Calculated properties

r²SCAN+rVV10 with HSE06 band edges run on RuC4O4 (space group Ibam), O vacancy, lattice site 8j, frac. coords. 0.09 0.4 0, grown under conditions where the defect forms most readily finished: defect formation energy E^f for a mid-gap Fermi level = 2.48 eV